With PET-MAD-S 1.6 (machine-learned potential), we obtain for Lu2SbTe (space group R3m) a volume of the unit cell (hexagonal axes) of 332.6 Å³, a number of formula units Z of 3 and a volume per atom of 27.71 Å³.
With r²SCAN, we obtain for Pd2YLiGe2 (space group P-3m1) a volume of the conventional unit cell (6 atoms) of 103.9 Å³.
Calculations on HfTi2N4 (space group Cmcm) with GGA-PBEsol yield a cell volume V of 282.8 Å³ and a number of formula units Z of 4.
With r²SCAN, we obtain for Ca2Zr3Ge4 (space group Pnma) a cell volume (Z = 4) of 776.9 Å³.
Calculations on Bi5La8Se (space group I-4) with r²SCAN+rVV10 yield a unit-cell volume of 919.0 Å³ and a number of atoms in the cell of 28.
Calculations on In3TeSe3 (space group R-3) with r²SCAN+rVV10 yield a cell volume V (hexagonal axes) of 1242 Å³ and a number of atoms in the cell of 42.
With GGA-PBEsol, we obtain for HfAgSn (space group P63mc) a unit cell volume of 118.5 Å³, a number of formula units Z of 2 and a volume per atom of 19.75 Å³.
With GGA-PBEsol, we obtain for Mo2W2GeSi7 (space group P4mm) a unit cell volume of 162.1 Å³ and a number of formula units Z of 1.
Calculations on Al2S2Te (space group I41md) with WC yield a unit-cell volume of 499.6 Å³, a number of atoms in the cell of 20 and a volume per atom of 24.98 Å³.
With rev-vdW-DF2, we obtain for GaIn2Ca3 (space group Cmmm) a cell volume V of 324.1 Å³ and a number of formula units Z of 2.
Calculations on ZnRh2Hf (space group Pmmm) with r²SCAN+SOC yield a volume of the conventional unit cell (Z = 1) of 60.79 Å³ and a volume per atom of 15.20 Å³.
Calculations on LaB4C4 (space group P-6m2) with r²SCAN yield a cell volume V of 117.1 Å³, a number of atoms in the cell of 9 and a volume per atom of 13.01 Å³.
With PBE+U, we obtain for MnCu2Ti2F14 (space group Cm) a volume of the unit cell of 518.7 Å³ and a number of atoms in the cell of 38.
Calculations on BiScO3 (space group R3c) with GGA-PBEsol yield a cell volume V (hexagonal axes) of 405.5 Å³ and a number of atoms in the cell of 30.
Calculations on GeSiCSn (space group Cm) with LDA yield a cell volume (16 atoms) of 289.6 Å³.
Calculations on AlSb (space group Pa-3) with PET-OMAD-S+D3(BJ) (machine-learned potential) yield a unit cell volume (Z = 8) of 405.8 Å³ and a volume per atom of 25.36 Å³.
With GGA-PBEsol, we obtain for AlGaP2 (space group P2_1/m) a cell volume V of 164.4 Å³ and a number of atoms in the cell of 8.
Calculations on SnZn2GeO6 (space group R3) with LDA yield a unit cell volume (hexagonal axes, 30 atoms) of 307.3 Å³.
Calculations on Ga3InN3As (space group Cm) with LDA yield a unit cell volume (16 atoms) of 230.7 Å³.
With rev-vdW-DF2, we obtain for PdFe3 (space group P2/m) a conventional cell volume of 50.42 Å³ and a number of formula units Z of 1.
With r²SCAN+rVV10, we obtain for AlSeBr (space group P3m1) a unit cell volume (Z = 1) of 81.87 Å³ and a volume per atom of 27.29 Å³.
With SevenNet-0 (machine-learned potential), we obtain for CdPb4SeS2Te2 (space group C2/m) a cell volume V (40 atoms) of 1175 Å³.
Calculations on Pt2PdIr2Li4 (space group R-3m) with r²SCAN+rVV10 yield a cell volume V (hexagonal axes, Z = 3) of 365.6 Å³.
Calculations on Mn2NiGeO6 (space group R3) with r²SCAN+U yield a unit cell volume (hexagonal axes, 30 atoms) of 299.7 Å³.